DFT results

crystal & space group & theory & result \\
\hline
Ba$_7$Cu$_3$H$_{17}$ & No. 159 & DFT-r2SCAN & mean Bader basin volume V$_{Bader}$ of Ba 28.3 Å3; mean Bader basin volume V$_{Bader}$ of Cu 16.0 Å3; mean Bader basin volume V$_{Bader}$ of H 11.8 Å3 \\
Ba$_2$PdPt$_3$Bi$_4$ & No. 115 & r2SCAN+rVV10 & mean Bader basin volume V$_{Bader}$ of Ba 26.6 Å3; mean Bader basin volume V$_{Bader}$ of Pd 22.6 Å3; mean Bader basin volume V$_{Bader}$ of Pt 26.9 Å3; mean Bader basin volume V$_{Bader}$ of Bi 25.9 Å3 \\
C$_{14}$H$_{10}$ClNO$_2$ & No. 2 & r2SCAN+rVV10 & mean Bader basin volume V$_{Bader}$ of C 10.1 Å3; mean Bader basin volume V$_{Bader}$ of H 6.3 Å3; mean Bader basin volume V$_{Bader}$ of O 15.5 Å3; mean Bader basin volume V$_{Bader}$ of N 10.8 Å3; mean Bader basin volume V$_{Bader}$ of Cl 28.7 Å3 \\
CaSc$_3$Ni$_8$ & No. 160 & DFT-r2SCAN & mean Bader basin volume V$_{Bader}$ of Ca 11.7 Å3; mean Bader basin volume V$_{Bader}$ of Sc 10.9 Å3; mean Bader basin volume V$_{Bader}$ of Ni 15.1 Å3 \\
C$_{10}$H$_{10}$Cl$_2$N$_6$O$_2$Zn & No. 11 & r2SCAN+rVV10 & mean Bader basin volume V$_{Bader}$ of Zn 11.7 Å3; mean Bader basin volume V$_{Bader}$ of C 8.2 Å3; mean Bader basin volume V$_{Bader}$ of O 16.9 Å3; mean Bader basin volume V$_{Bader}$ of N 14.7 Å3; mean Bader basin volume V$_{Bader}$ of H 4.6 Å3; mean Bader basin volume V$_{Bader}$ of Cl 33.0 Å3 \\
AgNi(SO4)F & P-1 & r2SCAN+U & mean Bader basin volume V$_{Bader}$ of Ag 18.2 Å3; mean Bader basin volume V$_{Bader}$ of Ni 8.8 Å3; mean Bader basin volume V$_{Bader}$ of S 3.5 Å3; mean Bader basin volume V$_{Bader}$ of O 13.0 Å3; mean Bader basin volume V$_{Bader}$ of F 11.8 Å3 \\
Rb$_3$Al$_2$Bi$_3$ & No. 63 & r2SCAN+rVV10 & mean Bader basin volume V$_{Bader}$ of Rb 32.9 Å3; mean Bader basin volume V$_{Bader}$ of Al 14.3 Å3; mean Bader basin volume V$_{Bader}$ of Bi 60.9 Å3 \\
C$_6$H$_4$ClN$_3$O$_4$ & No. 4 & r2SCAN+rVV10 & mean Bader basin volume V$_{Bader}$ of C 8.9 Å3; mean Bader basin volume V$_{Bader}$ of H 3.8 Å3; mean Bader basin volume V$_{Bader}$ of O 16.0 Å3; mean Bader basin volume V$_{Bader}$ of N 9.9 Å3; mean Bader basin volume V$_{Bader}$ of Cl 27.8 Å3 \\
C$_{12}$H$_{14}$N$_2$S$_6$ & No. 2 & r2SCAN+rVV10 & mean Bader basin volume V$_{Bader}$ of C 8.9 Å3; mean Bader basin volume V$_{Bader}$ of H 6.3 Å3; mean Bader basin volume V$_{Bader}$ of N 10.3 Å3; mean Bader basin volume V$_{Bader}$ of S 26.6 Å3 \\
FeSnF$_6$·6H$_2$O & No. 148 & r2SCAN+U+rVV10 & mean Bader basin volume V$_{Bader}$ of Fe 9.6 Å3; mean Bader basin volume V$_{Bader}$ of Sn 9.3 Å3; mean Bader basin volume V$_{Bader}$ of O 19.2 Å3; mean Bader basin volume V$_{Bader}$ of H 1.8 Å3; mean Bader basin volume V$_{Bader}$ of F 16.9 Å3 \\
Cs$_4$PaU$_3$S$_{12}$ & No. 229 & r2SCAN+rVV10 & mean Bader basin volume V$_{Bader}$ of Cs 34.6 Å3; mean Bader basin volume V$_{Bader}$ of Pa 18.6 Å3; mean Bader basin volume V$_{Bader}$ of U 18.4 Å3; mean Bader basin volume V$_{Bader}$ of S 30.1 Å3 \\
Cs$_3$NaNp$_2$Te$_6$ & No. 12 & r2SCAN+rVV10 & mean Bader basin volume V$_{Bader}$ of Cs 40.5 Å3; mean Bader basin volume V$_{Bader}$ of Na 10.6 Å3; mean Bader basin volume V$_{Bader}$ of Np 22.7 Å3; mean Bader basin volume V$_{Bader}$ of Te 50.6 Å3 \\